DFT results

At the r2SCAN meta-GGA level, ZnInAlO4 in Cmcm shows a mean electron mass of 0.29 m_e. At the r2SCAN+rVV10 level, TlHgBrF2 in P2_1/m shows a mean electron mass of 0.58 m_e. At the r2SCAN+rVV10 level, Cs2TaI4Cl2 in C2/m shows a mean electron mass of 4.60 m_e. According to r2SCAN meta-GGA, NaZrPO5 in C2/c has a mean electron mass of 1.45 m_e. According to r2SCAN+rVV10, K2Th2S5 in Cmce has a mean electron mass of 0.81 m_e. According to r2SCAN+rVV10, Ba2PdBr6 in P2_1/c has a mean electron mass of 9.90 m_e. According to v2-sregTM, PbZn2HgSe2Te2 in Cm has a mean electron mass of 0.37 m_e. At the rVV10 level, C5H3Cl2HgI2P in C2/c shows a mean electron mass of 0.98 m_e.